DFT results

formula  space group  functional  avg. Bader charge (Zr) [e]  avg. Bader charge (Fe) [e]  avg. Bader charge (Sn) [e]
Zr-Fe-Sn compound ZrFe4Sn  F-43m, #216  DFT (r2SCAN)  1.41  -0.27  -0.33